LAK run on Sc2IrAg [Fm-3m] finished: cell volume V = 299.4 Å³, number of formula units Z = 4, volume per atom = 18.72 Å³
r2SCAN run on BaSc₂OF₆ [Cmmm] finished: cell volume V (40 atoms) = 558.8 Å³
PBE run on orthorhombic bismuth tantalate finished: cell volume V = 344.6 Å³, number of formula units Z = 4
rev-vdW-DF2 run on Ge2Se3 [R-3m] finished: cell volume V (hexagonal axes) = 334.6 Å³, number of atoms in the cell = 15
PBEsol run on LaHg [R-3m] finished: cell volume V (hexagonal axes) = 169.5 Å³, number of formula units Z = 3
r2SCAN run on ScCoSi₂ [P6₃/mmc] finished: cell volume V (Z = 2) = 113.4 Å³
PBE+D3(BJ) run on Cu (copper) [Fm3̄m] finished: cell volume V = 45.30 Å³, number of atoms in the cell = 4, volume per atom = 11.32 Å³
r2SCAN run on Y₂MgIr₂ [Immm] finished: cell volume V = 208.7 Å³, number of atoms in the cell = 10
PET-OMat-S (machine-learned potential) run on In₃GaAs₂Sb₂ [Pmm2] finished: cell volume V = 251.5 Å³, number of formula units Z = 1
PBEsol run on θ-tantalum nitride [P6̄m2] finished: cell volume V = 21.26 Å³, number of formula units Z = 1, volume per atom = 10.63 Å³
r2SCAN+U run on Mn2ScNbO6 [R3] finished: cell volume V (hexagonal axes) = 348.3 Å³, number of atoms in the cell = 30
HSE06+D3 run on BiCuNi2O6 [Cmmm] finished: cell volume V = 211.8 Å³, number of atoms in the cell = 20